Crystal; Symmetry; Method; vib. free energy (50 K) [meV per atom]; vib. free energy (100 K) [meV per atom]; vib. free energy (200 K) [meV per atom]; vib. free energy (298 K) [meV per atom]; vib. free energy (600 K) [meV per atom]; vib. free energy (1000 K) [meV per atom]
orthorhombic CuMnVO4; Cmcm; r2SCAN+U; 61; 59; 46; 26; -74; -261
monoclinic LiSr2ReN4; P21/m; r²SCAN; 66; 63; 52; 33; -62; -243
orthorhombic C5H4CuN3O; Pnma; r2SCAN+rVV10; 179; 178; 170; 158; 99; -19
orthorhombic gold(I) fluoride (AuF); Pnma; r2SCAN+rVV10; 37; 33; 14; -15; -144; -375
orthorhombic CsPSeS2; Immm; r2SCAN+rVV10; 37; 30; 7; -26; -169; -417
gallium arsenide (GaAs); -; r²SCAN; 33; 30; 12; -17; -146; -378
trigonal SbTe; P-3m1; r2SCAN+rVV10; 15; 7; -25; -70; -249; -548
KBa4Sb3O; I4/mcm; r2SCAN+rVV10; 19; 11; -18; -60; -231; -517
orthorhombic Mg2CdSeS2; Cmc21; r2SCAN+rVV10; 38; 34; 16; -11; -137; -363
tetragonal Li2SrSnS4; I-42m; r²SCAN; 40; 36; 20; -5; -126; -344
K5ScO4; Pmmn; r²SCAN; 41; 38; 22; -4; -125; -343
hexagonal CuAuAl2O4; P-6m2; r²SCAN; 74; 73; 65; 50; -29; -188
Y2HfO5; Pnma; r²SCAN; 62; 60; 51; 34; -57; -232
CsVOF3; Pbam; r2SCAN+U; 51; 47; 31; 5; -111; -323
orthorhombic Cs3Fe2S4; Pnma; r2SCAN+rVV10; 28; 22; -3; -38; -189; -449
Pb7SnTe8; Fm-3m; r2SCAN+rVV10; 10; -1; -39; -90; -290; -616